Computed values

| compound | symmetry | system | theory | result |
|---|---|---|---|---|
| orthorhombic Pt2Re | Cmcm | - | HSE06 | lowest optical phonon at the zone centre (negative if imaginary) 98.32 cm⁻¹ |
| monoclinic Zn2As3Br | C2/c | - | LDA | lowest optical phonon at the zone centre (negative if imaginary) 45.38 cm⁻¹ |
| trigonal VTi5C3N3 | P3m1 | - | PET-MAD-S 1.6 (machine-learned potential) | lowest optical phonon at the zone centre (negative if imaginary) 120.0 cm⁻¹ |
| cubic Ag2Sb | Fm-3m | - | PBEsol | lowest optical phonon at the zone centre (negative if imaginary) 87.60 cm⁻¹ |
| Sn2PtS6 | P-3m1 | on the lattice of Sn2PtSe6 | r2SCAN+rVV10 | lowest optical phonon at the zone centre (negative if imaginary) 10.30 cm⁻¹ |
| orthorhombic PdSr2MgO5 | Immm | - | PET-MAD-S 1.6 (machine-learned potential) | lowest optical phonon at the zone centre (negative if imaginary) -391.0 cm⁻¹ |
| CuAg3 | P-6m2 | - | PBEsol | lowest optical phonon at the zone centre (negative if imaginary) 54.90 cm⁻¹; resistivity from phonons at 300 K (in the basal plane) 3.146 μΩ cm; resistivity from phonons at 300 K (along c) 3.215 μΩ cm; electron-phonon coupling constant λ 0.211; electrons' mean free path at 300 K 27.08 nm |
| tetragonal Pt2ScYMg | I-4m2 | +1.5% (001) biaxial strain, out-of-plane dimension fixed | HSE06 | lowest optical phonon at the zone centre (negative if imaginary) 46.17 cm⁻¹ |